NbLi$_4$KO$_5$ (P$\bar{1}$) | DFT (r2SCAN) | root-mean-square displacement of niobium atoms along a at 298 K: 0.060 Å | rms vibrational amplitude of Nb in the b direction at 298 K: 0.067 Å | rms displacement of Nb along c at 298 K: 0.070 Å | root-mean-square displacement of oxygen atoms along a at 298 K: 0.087 Å | rms vibrational amplitude of O in the b direction at 298 K: 0.088 Å | rms displacement of O along c at 298 K: 0.091 Å
KSn(C2O4)F (P21/c) | r²SCAN+rVV10 | root-mean-square displacement of carbon atoms along a at 298 K: 0.145 Å | rms vibrational amplitude of C in the b direction at 298 K: 0.113 Å | rms displacement of C along c at 298 K: 0.116 Å | root-mean-square displacement of oxygen atoms along a at 298 K: 0.186 Å | rms vibrational amplitude of O in the b direction at 298 K: 0.124 Å | rms displacement of O along c at 298 K: 0.129 Å
Sr$_4$LaO$_{10}$B$_3$ (Cm) | DFT (r2SCAN) | root-mean-square displacement of boron atoms along a at 298 K: 0.088 Å | rms vibrational amplitude of B in the b direction at 298 K: 0.089 Å | rms displacement of B along c at 298 K: 0.089 Å | root-mean-square displacement of oxygen atoms along a at 298 K: 0.113 Å | rms vibrational amplitude of O in the b direction at 298 K: 0.123 Å | rms displacement of O along c at 298 K: 0.115 Å
V$_3$Se$_4$ (C2/m) | DFT (r2SCAN) | root-mean-square displacement of vanadium atoms along a at 298 K: 0.078 Å | rms vibrational amplitude of V in the b direction at 298 K: 0.084 Å | rms displacement of V along c at 298 K: 0.078 Å | root-mean-square displacement of selenium atoms along a at 298 K: 0.077 Å | rms vibrational amplitude of Se in the b direction at 298 K: 0.077 Å | rms displacement of Se along c at 298 K: 0.074 Å
Nd2RhSi3 (P6/mmm) | DFT (r2SCAN) | rms displacement of Nd along c at 298 K: 0.073 Å | rms displacement of Nd perpendicular to c at 298 K: 0.078 Å | rms displacement of Rh along c at 298 K: 0.097 Å | rms displacement of Rh perpendicular to c at 298 K: 0.065 Å | rms displacement of Si along c at 298 K: 0.091 Å | rms displacement of Si perpendicular to c at 298 K: 0.068 Å
Pt$_3$Nb (Pmmn) | DFT (r2SCAN) | root-mean-square displacement of niobium atoms along a at 298 K: 0.061 Å | rms vibrational amplitude of Nb in the b direction at 298 K: 0.060 Å | rms displacement of Nb along c at 298 K: 0.060 Å | root-mean-square displacement of platinum atoms along a at 298 K: 0.067 Å | rms vibrational amplitude of Pt in the b direction at 298 K: 0.061 Å | rms displacement of Pt along c at 298 K: 0.062 Å
SnCd$_2$SiAs$_4$ (I$\bar{4}$2m) | r²SCAN+rVV10 | rms displacement of Cd along c at 298 K: 0.130 Å | rms displacement of Cd perpendicular to c at 298 K: 0.134 Å | rms displacement of Sn along c at 298 K: 0.111 Å | rms displacement of Sn perpendicular to c at 298 K: 0.101 Å | rms displacement of Si along c at 298 K: 0.098 Å | rms displacement of Si perpendicular to c at 298 K: 0.095 Å
AlMnCoO$_4$ (P4$_1$22) | r²SCAN+U | rms displacement of O along c at 298 K: 0.071 Å | rms displacement of O perpendicular to c at 298 K: 0.067 Å
CaFe2O4-type Y$_2$SrO$_4$ | DFT (r2SCAN) | root-mean-square displacement of oxygen atoms along a at 298 K: 0.087 Å | rms vibrational amplitude of O in the b direction at 298 K: 0.076 Å | rms displacement of O along c at 298 K: 0.082 Å
Sm$_2$O$_2$Se (P$\bar{3}$m1) | DFT (r2SCAN) | rms displacement of Sm along c at 298 K: 0.065 Å | rms displacement of Sm perpendicular to c at 298 K: 0.065 Å | rms displacement of O along c at 298 K: 0.075 Å | rms displacement of O perpendicular to c at 298 K: 0.078 Å | rms displacement of Se along c at 298 K: 0.070 Å | rms displacement of Se perpendicular to c at 298 K: 0.077 Å
La2MgHfO6 (P21/c) | DFT (r2SCAN) | root-mean-square displacement of lanthanum atoms along a at 298 K: 0.072 Å | rms vibrational amplitude of La in the b direction at 298 K: 0.074 Å | rms displacement of La along c at 298 K: 0.072 Å | root-mean-square displacement of magnesium atoms along a at 298 K: 0.069 Å | rms vibrational amplitude of Mg in the b direction at 298 K: 0.070 Å | rms displacement of Mg along c at 298 K: 0.068 Å
WTa$_8$ (I4/mmm) | DFT (r2SCAN) | rms displacement of Ta along c at 298 K: 0.062 Å | rms displacement of Ta perpendicular to c at 298 K: 0.065 Å | rms displacement of W along c at 298 K: 0.056 Å | rms displacement of W perpendicular to c at 298 K: 0.061 Å
Zr$_3$La$_4$O$_{12}$ (P$\bar{1}$) | DFT (r2SCAN) | root-mean-square displacement of lanthanum atoms along a at 298 K: 0.070 Å | rms vibrational amplitude of La in the b direction at 298 K: 0.063 Å | rms displacement of La along c at 298 K: 0.070 Å | root-mean-square displacement of zirconium atoms along a at 298 K: 0.060 Å | rms vibrational amplitude of Zr in the b direction at 298 K: 0.062 Å | rms displacement of Zr along c at 298 K: 0.068 Å
Te$_2$SO$_7$ (Pmn2$_1$) | r²SCAN+rVV10 | root-mean-square displacement of tellurium atoms along a at 298 K: 0.082 Å | rms vibrational amplitude of Te in the b direction at 298 K: 0.089 Å | rms displacement of Te along c at 298 K: 0.091 Å | root-mean-square displacement of sulfur atoms along a at 298 K: 0.096 Å | rms vibrational amplitude of S in the b direction at 298 K: 0.096 Å | rms displacement of S along c at 298 K: 0.093 Å
IrSr$_3$LiO$_6$ (C2/c) | DFT (r2SCAN) | root-mean-square displacement of iridium atoms along a at 298 K: 0.060 Å | rms vibrational amplitude of Ir in the b direction at 298 K: 0.057 Å | rms displacement of Ir along c at 298 K: 0.057 Å | root-mean-square displacement of oxygen atoms along a at 298 K: 0.089 Å | rms vibrational amplitude of O in the b direction at 298 K: 0.088 Å | rms displacement of O along c at 298 K: 0.088 Å
tetragonal BaSrCu<sub>2</sub>Se<sub>2</sub>F<sub>2</sub> (P4mm) | DFT (r2SCAN) | rms displacement of Ba along c at 298 K: 0.103 Å | rms displacement of Ba perpendicular to c at 298 K: 0.091 Å | rms displacement of Sr along c at 298 K: 0.103 Å | rms displacement of Sr perpendicular to c at 298 K: 0.096 Å | rms displacement of Cu along c at 298 K: 0.135 Å | rms displacement of Cu perpendicular to c at 298 K: 0.194 Å
V$_2$Mg$_3$O$_8$ (R$\bar{3}$m) | DFT (r2SCAN) | rms displacement of Mg along c at 298 K: 0.087 Å | rms displacement of Mg perpendicular to c at 298 K: 0.072 Å | rms displacement of V along c at 298 K: 0.055 Å | rms displacement of V perpendicular to c at 298 K: 0.064 Å | rms displacement of O along c at 298 K: 0.077 Å | rms displacement of O perpendicular to c at 298 K: 0.077 Å
SrCa$_4$P$_3$O$_{12}$F (P6$_3$) | DFT (r2SCAN) | rms displacement of Sr along c at 298 K: 0.067 Å | rms displacement of Sr perpendicular to c at 298 K: 0.083 Å | rms displacement of Ca along c at 298 K: 0.082 Å | rms displacement of Ca perpendicular to c at 298 K: 0.091 Å | rms displacement of P along c at 298 K: 0.070 Å | rms displacement of P perpendicular to c at 298 K: 0.070 Å
ZrHf$_3$O$_8$ (P1) | DFT (r2SCAN) | root-mean-square displacement of hafnium atoms along a at 298 K: 0.053 Å | rms vibrational amplitude of Hf in the b direction at 298 K: 0.053 Å | rms displacement of Hf along c at 298 K: 0.052 Å | root-mean-square displacement of zirconium atoms along a at 298 K: 0.054 Å | rms vibrational amplitude of Zr in the b direction at 298 K: 0.055 Å | rms displacement of Zr along c at 298 K: 0.053 Å
NiNbB (Cmcm) | DFT (r2SCAN) | root-mean-square displacement of boron atoms along a at 298 K: 0.062 Å | rms vibrational amplitude of B in the b direction at 298 K: 0.065 Å | rms displacement of B along c at 298 K: 0.057 Å
Rb4In2S5 (P-1) | r²SCAN+rVV10 | root-mean-square displacement of rubidium atoms along a at 298 K: 0.235 Å | rms vibrational amplitude of Rb in the b direction at 298 K: 0.162 Å | rms displacement of Rb along c at 298 K: 0.169 Å | root-mean-square displacement of indium atoms along a at 298 K: 0.139 Å | rms vibrational amplitude of In in the b direction at 298 K: 0.127 Å | rms displacement of In along c at 298 K: 0.121 Å
BiGeTe$_3$ (C2/m) | r²SCAN+rVV10 | root-mean-square displacement of bismuth atoms along a at 298 K: 0.142 Å | rms vibrational amplitude of Bi in the b direction at 298 K: 0.122 Å | rms displacement of Bi along c at 298 K: 0.112 Å | root-mean-square displacement of germanium atoms along a at 298 K: 0.150 Å | rms vibrational amplitude of Ge in the b direction at 298 K: 0.147 Å | rms displacement of Ge along c at 298 K: 0.131 Å
Y$_6$Sr$_7$SF$_{30}$ (R$\bar{3}$) | DFT (r2SCAN) | rms displacement of F along c at 298 K: 0.110 Å | rms displacement of F perpendicular to c at 298 K: 0.108 Å
BaY2CuO5 (Pnma) | DFT (r2SCAN) | root-mean-square displacement of copper atoms along a at 298 K: 0.068 Å | rms vibrational amplitude of Cu in the b direction at 298 K: 0.064 Å | rms displacement of Cu along c at 298 K: 0.071 Å | root-mean-square displacement of oxygen atoms along a at 298 K: 0.081 Å | rms vibrational amplitude of O in the b direction at 298 K: 0.082 Å | rms displacement of O along c at 298 K: 0.085 Å